[OFR2] Pd2Pt2SiGe in No. 156, 2:2 superlattice: D(E) averaged from about 0.4 eV below to about 0.4 eV above EF = 0.315 states/eV per atom
[r²SCAN] yttrium tetraboride in No. 127, scandium replacing yttrium, on 1 of 8 sublattice sites: D(E) averaged from about 0.4 eV below to about 0.4 eV above EF = 0.114 states/eV per atom
[optB88-vdW] IrGa4Al in I4/mcm, -3.6% biaxial strain in the (001) plane (remark: doubtful: the average over energy may be far from the value at the Fermi level itself, and can even change the other way): D(E) averaged from about 0.4 eV below to about 0.4 eV above EF = 0.373 states/eV per atom
[GGA-PBEsol] La5SiTe4 in No. 87: D(E) averaged from about 0.4 eV below to about 0.4 eV above EF = 0.555 states/eV per atom
[BEEF-vdW] MoWIr6Ge8 in R3, at 16 GPa: D(E) averaged from about 0.4 eV below to about 0.4 eV above EF = 0.518 states/eV per atom
[GGA-PBEsol] Ta6FeRu in No. 12, 2:2 superlattice: D(E) averaged from about 0.4 eV below to about 0.4 eV above EF = 0.709 states/eV per atom, G_Hill = 89.24 GPa, Hill-averaged Young's modulus = 237.6 GPa, Voigt-Reuss-Hill Poisson ratio ν_VRH = 0.331, longitudinal sound velocity vl (polycrystalline) = 4.690 km s⁻¹, vt (polycrystal) = 2.357 km s⁻¹
[r2SCAN+rVV10] Ti3Mo2Al in P4/mmm, neutral N interstitial, 24-atom cell: D(E) averaged from about 0.4 eV below to about 0.4 eV above EF = 0.858 states/eV per atom
[r²SCAN] Pd7Ag5 in No. 25: D(E) averaged from about 0.4 eV below to about 0.4 eV above EF = 0.757 states/eV per atom